DFT results

HfTaSe2Te2 (No. 164) was studied in r2SCAN+rVV10, where its unit cell volume (6 atoms) equals 157.2 Å³ and its volume per atom equals 26.20 Å³. Within DFT (PBEsol), YLuO3 (R-3c) is found to have a unit cell volume (hexagonal axes) of 413.6 Å³, a number of atoms in the cell of 30 and a volume per atom of 13.79 Å³. AuCoSn8 (No. 21) was studied in optB88-vdW, where its unit-cell volume equals 491.6 Å³, its number of atoms in the cell equals 20 and its volume per atom equals 24.58 Å³. MoNi8 (No. 139) was studied in DFT (PBEsol), where its volume of the unit cell (Z = 2) equals 194.8 Å³ and its volume per atom equals 10.82 Å³. Within DFT (PBE), HfGeSi2O8 (Pmmm) is found to have a unit cell volume (12 atoms) of 117.2 Å³. Within DFT (r2SCAN), Al2RuO6 (Pbcn) is found to have a conventional cell volume of 673.2 Å³ and a number of formula units Z of 8. Within SevenNet-0 (machine-learned potential), Zr2AlC MAX phase is found to have a volume of the conventional unit cell (8 atoms) of 140.7 Å³ and a volume per atom of 17.59 Å³. Within PET-OMat-S+D3(BJ) (machine-learned potential), Ga4AlN5 (No. 8) is found to have a cell volume V of 225.7 Å³ and a number of formula units Z of 2. Within DFT (r2SCAN), IrInO4 (No. 14) is found to have a cell volume (12 atoms) of 142.0 Å³. Zn3InAlO6 (No. 160) was studied in DFT (r2SCAN), where its volume of the conventional unit cell (hexagonal axes) equals 377.2 Å³ and its number of atoms in the cell equals 33. Within DFT (PBEsol), NbTiRuC (No. 187) is found to have a conventional cell volume (Z = 2) of 103.2 Å³. Within PBE+D4, LiBaCl3 (No. 221) is found to have a unit cell volume of 114.3 Å³, a number of formula units Z of 1 and a volume per atom of 22.86 Å³.